We ran DFT-r2SCAN on CsMgAs [P4/nmm] and found that its Frohlich parameter (hole) is 1.8 and its electron Fröhlich coupling constant is 1.2.
When PbTi2O5 [Pmmn] is calculated with DFT-r2SCAN, the Frohlich parameter (hole) is 3.8 and the electron Fröhlich coupling constant is 4.3.
We ran DFT-r2SCAN on clinoenstatite-type magnesium metagermanate and found that its Frohlich parameter (hole) is 4.1 and its electron Fröhlich coupling constant is 1.6.